{"compound": "non-crystalline B₂O₃-Al₂O₃ (42 mol% Al₂O₃, balance B₂O₃)", "method": "r2SCAN meta-GGA", "remark": "a learned potential made the glass", "DC dielectric constant": 5.658}
{"compound": "amorphous Hf64La36 oxynitride with 28% N", "method": "r2SCAN meta-GGA", "remark": "a learned potential made the glass", "DC dielectric constant": 23.692}
{"compound": "amorphous Al53B47 oxynitride with 15% N", "method": "r2SCAN meta-GGA", "remark": "a learned potential made the glass", "DC dielectric constant": 6.467}
{"compound": "non-crystalline Se₉₁P₉", "method": "r2SCAN meta-GGA", "remark": "a learned potential made the glass", "DC dielectric constant": 9.25}
{"compound": "amorphous Ge27Te36Se27S10", "method": "r2SCAN meta-GGA", "remark": "a learned potential made the glass", "DC dielectric constant": 15.706}
{"compound": "amorphous Hf91Sc9 oxynitride with 44% N", "method": "r2SCAN meta-GGA", "remark": "a learned potential made the glass", "DC dielectric constant": 24.363}
{"compound": "amorphous In62Mg16Zn14Sn8 oxide", "method": "r2SCAN meta-GGA", "remark": "a learned potential made the glass", "DC dielectric constant": 14.711}
{"compound": "amorphous GeO2", "method": "r2SCAN meta-GGA", "remark": "a learned potential made the glass", "total (electronic + ionic) dielectric constant": 5.36, "ε_∞": 2.60}
{"compound": "non-crystalline Si₀.₉₅Y₀.₀₅O₀.₂₇N₁.₁₄", "method": "r2SCAN meta-GGA", "remark": "a learned potential made the glass", "DC dielectric constant": 8.569}
{"compound": "non-crystalline La₂O₃-TeO₂ (molar ratio 33.3:66.7)", "method": "r2SCAN meta-GGA", "remark": "a learned potential made the glass", "DC dielectric constant": 17.558}
{"compound": "non-crystalline SiO₂-B₂O₃ (molar ratio 76.5:23.5)", "method": "r2SCAN meta-GGA", "remark": "a learned potential made the glass", "DC dielectric constant": 3.652}